| Compound | Symmetry | Functional | Remark | Result |
|---|---|---|---|---|
| FeCo₄Ni₂CuB₄ | Pm | r²SCAN | - | unit-cell volume 105.2 Å³; number of formula units Z 1; volume per atom 8.770 Å³ |
| LiCdBiF₆ | P3 | r2SCAN+D3(BJ)+SOC | - | volume of the conventional unit cell (9 atoms) 105.5 Å³; volume per atom 11.72 Å³ |
| Ir₂GeSi | Pmm2 | SevenNet-0 (machine-learned potential) | - | unit cell volume 58.61 Å³; number of formula units Z 1; volume per atom 14.65 Å³ |
| HfCoCuSi₂ | I4̄m2 | GGA-PBEsol | - | unit cell volume (Z = 2) 134.0 Å³ |
| RbOs2O6 | Fd-3m | r²SCAN | - | volume of the unit cell (Z = 8) 1039 Å³ |
| ZnSiP₂ | P3m1 | GGA-PBE | - | volume of the unit cell (4 atoms) 78.25 Å³ |
| MnTlAl₂ | I4/mmm | HISS | not the ground state | unit cell volume (Z = 2) 154.9 Å³ |
| TiIrAu | C2/m | GGA-PBEsol | - | volume of the conventional unit cell 185.8 Å³; number of atoms in the cell 12; volume per atom 15.48 Å³ |
| ScPd₆Sb | P4/mmm | r²SCAN | - | unit-cell volume 127.7 Å³; number of formula units Z 1; volume per atom 15.96 Å³ |
| ordered Cd₀.₅Zn₀.₅SiO₃ | R3 | CHGNet 0.3.0 (machine-learned potential) | - | cell volume (hexagonal axes, 30 atoms) 322.1 Å³ |
| TaW₄Ge₄ | I4/m | r²SCAN | - | unit-cell volume (18 atoms) 301.5 Å³ |
| Ba2Ta5Nb10O32 | R3 | r²SCAN | - | unit cell volume (hexagonal axes) 1879 Å³; number of atoms in the cell 147; volume per atom 12.78 Å³ |
| RbTe₂Se₆ | R3̄m | rev-vdW-DF2 | - | unit cell volume (hexagonal axes) 1924 Å³; number of formula units Z 6 |
| PtNiCu6 | C2/m | r²SCAN | - | conventional cell volume (Z = 2) 189.7 Å³; volume per atom 11.85 Å³ |
| BaMn₂NHTe₂ | Imm2 | r²SCAN | - | unit cell volume (Z = 2) 353.5 Å³ |
| LuCo₂F₈ | I4̄2m | PBE+U | - | cell volume V 259.8 Å³; number of formula units Z 2 |